We ran HSE06+D3(BJ) on C8H6O2 (P21/c) and found that its volume of the conventional unit cell (32 atoms) is 329.3 Å³.
When SrGa₂Ge₂ (P3̄m1) is calculated with WC, the volume of the conventional unit cell is 115.4 Å³ and the number of formula units Z is 1.
We ran LDA on Zn₄CI₄ (I4/mmm) and found that its volume of the conventional unit cell is 380.8 Å³ and its number of atoms in the cell is 18.
When WHfS2Te2 (P-6m2) is calculated with rev-vdW-DF2, the volume of the conventional unit cell (Z = 1) is 140.4 Å³ and the volume per atom is 23.40 Å³.
When BaCuZn2Ga (Imm2) is calculated with MACE-MPA-0 (machine-learned potential), the volume of the conventional unit cell is 219.4 Å³ and the number of formula units Z is 2.
When TiRhGe (P6₃/mmc) is calculated with PBEsol, the volume of the conventional unit cell (6 atoms) is 86.14 Å³.
When Ti3Ni3PtP4 (Cm) is calculated with PBEsol, the volume of the conventional unit cell is 326.3 Å³ and the number of formula units Z is 2.
When InPtZn (Imma) is calculated with PET-OMat-S (machine-learned potential), the volume of the conventional unit cell is 214.1 Å³ and the number of atoms in the cell is 12.
When PbTi₂ZrO₆ (P4/mmm) is calculated with MACE-MPA-0 (machine-learned potential), the volume of the conventional unit cell is 119.6 Å³ and the number of formula units Z is 1.
When cubic cadmium selenide (F4̄3m) is calculated with PW91, the volume of the conventional unit cell (8 atoms) is 233.9 Å³ and the volume per atom is 29.24 Å³.
We ran r2SCAN on Li₂HF (P3̄m1) and found that its volume of the conventional unit cell is 74.88 Å³ and its number of atoms in the cell is 8.
We ran r2SCAN on Sc₇Cu₂Te₂ (Imm2) and found that its volume of the conventional unit cell is 486.2 Å³, its number of formula units Z is 2 and its volume per atom is 22.10 Å³.